r2SCAN predicts that monoclinic ordered ZnSiSb0.5As1.5 (C2, No. 5) has a pressure shift rate of the highest-frequency vibrational mode of 6.5 cm-1/GPa, a −d ln ω_max/d ln V of 1.20, a minimum mode Grüneisen parameter γ_min (ω ≥ 50 cm-1) of -1.1 and a bulk modulus of elasticity of 71 GPa.

r2SCAN predicts that o-MoPRu has a pressure shift rate of the highest-frequency vibrational mode of 2.4 cm-1/GPa, a −d ln ω_max/d ln V of 1.52, a minimum mode Grüneisen parameter γ_min (ω ≥ 50 cm-1) of 1.35 and a bulk modulus of elasticity of 276 GPa.

r2SCAN predicts that monoclinic LaS6Y3 (P2_1/m, No. 11) has a pressure shift rate of the highest-frequency vibrational mode of 5.8 cm-1/GPa, a −d ln ω_max/d ln V of 1.25, a minimum mode Grüneisen parameter γ_min (ω ≥ 50 cm-1) of -0.1 and a bulk modulus of elasticity of 74 GPa.

r2SCAN predicts that weberite-type Gd3NbO7 (C222_1, No. 20) has a pressure shift rate of the highest-frequency vibrational mode of 3.8 cm-1/GPa, a −d ln ω_max/d ln V of 0.62, a minimum mode Grüneisen parameter γ_min (ω ≥ 50 cm-1) of -2.8 and a bulk modulus of elasticity of 136 GPa.